Calculated properties

When Sn₂Ru (space group I4/mcm, No. 140) is calculated with mBEEF, the density of electronic states g(E) within roughly 0.4 eV on either side of the Fermi level is 0.629 states/eV per atom.

We ran PBEsol on Rh5Ni (space group P4/mmm) and found that its density of electronic states g(E) within roughly 0.4 eV on either side of the Fermi level is 1.494 states/eV per atom and its highest phonon frequency at q = 0 for the cell used in the calculation is 257.7 cm⁻¹.

We ran PBEsol on Cu₉Pd₂Li (space group P3̄m1, No. 164) and found that its density of electronic states g(E) within roughly 0.4 eV on either side of the Fermi level is 0.321 states/eV per atom.

We ran MN15-L on oxygen replacing phosphorus (OP) in Pd₂BaP₄ (space group I4/mmm, No. 139) (1/16 substitution) and found that its density of electronic states g(E) within roughly 0.4 eV on either side of the Fermi level is 0.228 states/eV per atom.

We ran r2SCAN on cubic NbBaO₃ and found that its density of electronic states g(E) within roughly 0.4 eV on either side of the Fermi level is 0.253 states/eV per atom.

We ran r2SCAN on TiZr₂Hf₂S₁₀ (space group R3m, No. 160) and found that its density of electronic states g(E) within roughly 0.4 eV on either side of the Fermi level is 0.261 states/eV per atom.

When Ga₉Hf₂Mg (space group P4/mmm, No. 123) is calculated with MS1, the density of electronic states g(E) within roughly 0.4 eV on either side of the Fermi level is 0.370 states/eV per atom.

When a neutral native tin interstitial (Snᵢ) in Sn₄CuAu₂ (space group C2/m, No. 12) (supercell size: 28 atoms) is calculated with PBEsol, the density of electronic states g(E) within roughly 0.4 eV on either side of the Fermi level is 0.380 states/eV per atom.

We ran r2SCAN on Ta4P4Te3Se (space group C2) and found that its density of electronic states g(E) within roughly 0.4 eV on either side of the Fermi level is 0.391 states/eV per atom, its highest phonon frequency at q = 0 for the cell used in the calculation is 335.4 cm⁻¹ and its E_mix (ref. TaPSe and TaPTe, both Immm) is 17.38 meV atom⁻¹.

When Fe₁₃Ge₃ (space group Pm3̄m, No. 221) ([111] axis strained by +3%, remaining dimensions unchanged) is calculated with r2SCAN, the density of electronic states g(E) within roughly 0.4 eV on either side of the Fermi level is 0.658 states/eV per atom, the spin polarization around the Fermi energy is -43.71 % and the largest on-site spin moment is 2.796 Bohr magnetons.

When Ti₆C₂O (space group P4₂/mnm, No. 136) is calculated with LDA, the density of electronic states g(E) within roughly 0.4 eV on either side of the Fermi level is 0.597 states/eV per atom.

We ran PBEsol on neutral helium in an interstitial position (Heᵢ) in PdMg₁₁Ca (space group P1̄, No. 2) (supercell size: 26 atoms) and found that its density of electronic states g(E) within roughly 0.4 eV on either side of the Fermi level is 0.468 states/eV per atom.